Computed values

When Al3RhSc2Si2Y (#38) is calculated with DFT (r2SCAN), the Im ε_inter at ħω = 3 eV is 16 and the Im ε_inter at ħω = 5 eV is 8.6.
We ran DFT (r2SCAN) on Pd2Y2Zn3 (#12) and found that its Im ε_inter at ħω = 0.5 eV is 67, its Im ε_inter at ħω = 0.75 eV is 60, its Im ε_inter at ħω = 1 eV is 43, its Im ε_inter at ħω = 1.25 eV is 30, its Im ε_inter at ħω = 1.5 eV is 22 and its Im ε_inter at ħω = 2 eV is 16.
When C2PSiV4 (#187) is calculated with DFT (r2SCAN), the Im ε_inter at ħω = 0.5 eV is 34, the Im ε_inter at ħω = 0.75 eV is 24, the Im ε_inter at ħω = 1 eV is 25, the Im ε_inter at ħω = 1.25 eV is 38, the Im ε_inter at ħω = 1.5 eV is 33 and the Im ε_inter at ħω = 2 eV is 19.
We ran r2SCAN+rVV10 on BaIrSb2 (R-3m) and found that its Im ε_inter at ħω = 0.5 eV is 21, its Im ε_inter at ħω = 0.75 eV is 20, its Im ε_inter at ħω = 1 eV is 14, its Im ε_inter at ħω = 1.25 eV is 7.5, its Im ε_inter at ħω = 1.5 eV is 9.9 and its Im ε_inter at ħω = 2 eV is 8.9.
We ran DFT (r2SCAN) on Al2Pt4YZn (#166) and found that its Im ε_inter at ħω = 3 eV is 8.7 and its Im ε_inter at ħω = 5 eV is 6.6.
When Cr2Ni9Sn (P4/mmm) is calculated with DFT (r2SCAN), the Im ε_inter at ħω = 0.5 eV is 93, the Im ε_inter at ħω = 0.75 eV is 53, the Im ε_inter at ħω = 1 eV is 54, the Im ε_inter at ħω = 1.25 eV is 45, the Im ε_inter at ħω = 1.5 eV is 44 and the Im ε_inter at ħω = 2 eV is 28.
When InRu5Zr4 (#123) is calculated with DFT (r2SCAN), the Im ε_inter at ħω = 0.5 eV is 23, the Im ε_inter at ħω = 0.75 eV is 18, the Im ε_inter at ħω = 1 eV is 21, the Im ε_inter at ħω = 1.25 eV is 25, the Im ε_inter at ħω = 1.5 eV is 28 and the Im ε_inter at ħω = 2 eV is 20.
We ran DFT (r2SCAN) on BiLaPd2Sb (#129) and found that its Im ε_inter at ħω = 0.5 eV is 65, its Im ε_inter at ħω = 0.75 eV is 36, its Im ε_inter at ħω = 1 eV is 26, its Im ε_inter at ħω = 1.25 eV is 20, its Im ε_inter at ħω = 1.5 eV is 15 and its Im ε_inter at ħω = 2 eV is 14.